Simulation summary

| crystal | space group | case | method | remark | result |
|---|---|---|---|---|---|
| Ti<sub>2</sub>PtSiGe | Immm | - | r2SCAN+SOC | doubtful: the average over energy may be far from the value at the Fermi level itself, and can even change the other way | density of states within about 0.4 eV of the Fermi energy 0.601 states/eV per atom |
| PtAg<sub>3</sub> | Pm-3m | - | DFT (LDA) | - | density of states within about 0.2 eV of the Fermi energy 0.344 states/eV per atom; mean Fermi velocity ⟨v<sub>F</sub>⟩ 8.394 10⁵ m/s |
| SrMgSF<sub>2</sub> | P4mm | - | DFT-r2SCAN | - | band gap pressure coefficient 97.1 meV/GPa; calculated change in band gap per unit volumetric strain -5.70 eV; calculated slope of the minimum direct gap vs. ln(V/V<sub>0</sub>) -5.70 eV; modulus of hydrostatic compression 58.7 GPa |
| TiNb | P21/m | - | DFT-r2SCAN | - | Ti 3d projected DOS at the Fermi level (states/eV per Ti atom) 1.18; Nb 4d projected DOS at the Fermi level (states/eV per Nb atom) 0.90 |
| La<sub>3</sub>BCCl<sub>3</sub> | P2<sub>1</sub>/m | (001) slab, LaCl termination above Cl | DFT-r2SCAN | - | direction-averaged surface stress (tensile positive) -0.3 N/m |
| Y<sub>2</sub>PdGa | P4/mmm | - | DFT-r2SCAN | - | worst-axis ρ<sub>0λ</sub> 22.8 ×10⁻¹⁶ Ω m² |
| LaRuRh<sub>2</sub>B | P4/mmm | same cell size and shape as ScRuRh<sub>2</sub>B | DFT-PBEsol | - | calculated bandgap energy 0.0 eV |
| CrRhBr6 | C2 | at 300 K | r2SCAN+U+rVV10 | - | intragranular κ<sub>lat</sub> along the a axis (grain size 100 nm) 4.0 W m⁻¹ K⁻¹; lattice thermal conductivity along the b axis within a single 100 nm grain 3.8 W m⁻¹ K⁻¹; lattice contribution to the thermal conductivity along c within one grain of size 100 nm 0.95 W m⁻¹ K⁻¹ |
| SiH<sub>2</sub>Cl<sub>2</sub> | Fdd2 | - | r2SCAN+rVV10 | - | splitting of the top two valence bands 0.37 eV |
| LiBaLaTe<sub>3</sub> | Cmcm | - | DFT-HSE06 | - | calculated smallest direct band-gap energy E<sub>g</sub>,dir 1.94 eV; calculated band gap in the presence of spin-orbit coupling 1.47 eV; calculated direct band gap with SOC 1.80 eV |
| Sc<sub>3</sub>PdAl<sub>3</sub>Ge<sub>2</sub> | P-62m | - | DFT-r2SCAN | - | worst-axis ρ<sub>0λ</sub> 29.9 ×10⁻¹⁶ Ω m² |
| L12 NbCo<sub>3</sub> | - | - | DFT-r2SCAN | - | magnetic moment at the Nb site -0.35 μB; magnetic moment at the Co site 0.85 μB |
| P21/m ZrTe3(001) on P21/c HfO2(111) | - | - | r2SCAN+rVV10 | this method failed a lab check: work of separation | work of separation (WoS) 0.436 J m-2 |
| huntite-type TmAl<sub>3</sub>(BO<sub>3</sub>)<sub>4</sub> | - | - | DFT-HSE06 | - | electronic part of the relative permittivity (ε<sub>el</sub>) 3.00; index of refraction 1.73; birefringence Δn 0.072; reflectivity below the band gap 0.072; electronic polarizability α<sub>e</sub> 17.0 Å³ per formula unit |
| MnRh<sub>2</sub>Ga<sub>3</sub> | P4/mmm | - | DFT-r2SCAN | - | logarithmic volume derivative of the magnetic moment 1.38; modulus of hydrostatic compression 151 GPa |
| As<sub>2</sub>O<sub>5</sub> | P4<sub>1</sub>2<sub>1</sub>2 | S substituting for O, Wyckoff position 8b (0.02, 0.76, 0.67), chemical potentials fixed by the host's decomposition products | r2SCAN with HSE06 band edges | - | formation energy ΔE<sub>f</sub> with the Fermi level at the center of the bandgap 3.89 eV |